First-principles data

Mn2As7P in P1, No. 1 was studied in hybrid DFT (HSE06), where its ΔE_mix vs. P-1 MnP4 and P-1 MnAs4 equals 16.32 meV atom⁻¹.